Crystal  Symmetry  Method  Remark  Result
CaZrO3  P4mm, no. 99  PBE  -  cell volume V 72.20 Å³; number of atoms in the cell 5
Ni4GeSi  P4/mmm, no. 123  PBEsol  -  unit cell volume 75.75 Å³; number of formula units Z 1; volume per atom 12.62 Å³
Cs3TaSe2Po2  Fmm2, no. 42  r²SCAN  -  unit cell volume 1514 Å³; number of formula units Z 4
Ti2Cu3  I4/mmm, no. 139  r²SCAN  -  cell volume (10 atoms) 136.4 Å³
Ga3Al2Sb5  R3m  r²SCAN  -  cell volume V (hexagonal axes) 873.0 Å³; number of formula units Z 3
Na2BiAtO6  P2_1/c, no. 14  r²SCAN  -  cell volume V 267.0 Å³; number of atoms in the cell 20
V2TaC2  C2/c, no. 15  OFR2  -  unit cell volume (Z = 4) 221.5 Å³
LiFeSi2  Cmcm  LDA  -  unit cell volume 201.5 Å³; number of atoms in the cell 16
CaAu2GeS4  I222, no. 23  PBEsol  doubtful: it relaxed to a cell whose proportions differ from the given one's by over 8%  volume of the conventional unit cell 363.6 Å³; number of formula units Z 2; volume per atom 22.73 Å³
CsNa2I3  Immm, no. 71  r2SCAN+rVV10  -  volume of the unit cell (12 atoms) 498.2 Å³
KRe3O2N4  Amm2, no. 38  r2SCAN+rVV10  -  conventional cell volume 280.8 Å³; number of atoms in the cell 20
Pb3Bi  P-6m2, no. 187  r²SCAN  -  unit cell volume (Z = 1) 124.4 Å³; volume per atom 31.10 Å³
antifluorite Mg2Sn  -  PBEsol  -  volume of the unit cell 308.0 Å³; number of formula units Z 4; volume per atom 25.67 Å³
Pd3Tl7  P63mc  r²SCAN  -  cell volume V (Z = 2) 477.0 Å³; volume per atom 23.85 Å³
PtCuAl3  P3m1, no. 156  PBEsol  -  volume of the unit cell (Z = 1) 76.75 Å³
FeRuB2  Imm2  HISS  -  cell volume V 74.03 Å³; number of atoms in the cell 8
tausonite (SrTiO3)  -  PET-OMat-S (machine-learned potential)  -  cell volume (5 atoms) 61.28 Å³; volume per atom 12.26 Å³
CaMn3Sn4O12  Im-3, no. 204  r2SCAN+U  -  cell volume V (40 atoms) 476.0 Å³; volume per atom 11.90 Å³
Rb2CaSnIBr5  Pmmm, no. 47  PET-OMat-S+D3(BJ) (machine-learned potential)  -  cell volume (Z = 1) 391.4 Å³
ZrAuHg4  P6/mmm  OFR2  -  conventional cell volume (6 atoms) 123.8 Å³
Al4SnGeTe2  I-4, no. 82  BEEF-vdW  -  cell volume V 474.7 Å³; number of atoms in the cell 16; volume per atom 29.67 Å³
Fe5Co6Si  Immm  r²SCAN  -  unit cell volume (Z = 2) 271.4 Å³; volume per atom 11.31 Å³
ZrPtSi  F-43m, no. 216  optB88-vdW  -  cell volume (12 atoms) 231.4 Å³
CsBe4Sb3  P4/mmm, no. 123  SevenNet-0 (machine-learned potential)  -  unit cell volume 188.1 Å³; number of atoms in the cell 8
HfTaC2  P4/mmm, no. 123  r²SCAN  -  volume of the unit cell (4 atoms) 46.84 Å³; volume per atom 11.71 Å³
cubic GeTe  Fm-3m, no. 225  rSCAN  -  unit-cell volume (Z = 4) 212.8 Å³
La2YO2  I4/mmm, no. 139  PET-OMat-S (machine-learned potential)  -  unit-cell volume 289.1 Å³; number of formula units Z 2; volume per atom 28.91 Å³
C20H12FeN8Pt  P-1, no. 2  r2SCAN+rVV10  -  unit-cell volume (Z = 1) 453.6 Å³; volume per atom 10.80 Å³
InNbS4  Cmmm, no. 65  PBE  -  volume of the conventional unit cell 276.7 Å³; number of formula units Z 2
Ag4Cu  Pmmm, no. 47  PBEsol  -  cell volume 156.6 Å³; number of atoms in the cell 10
In3N2P  Cm  MACE-MPA-0 (machine-learned potential)  -  volume of the conventional unit cell (Z = 4) 455.7 Å³
PdPS  Pbcn, no. 60  r2SCAN+rVV10  -  unit cell volume (Z = 8) 434.6 Å³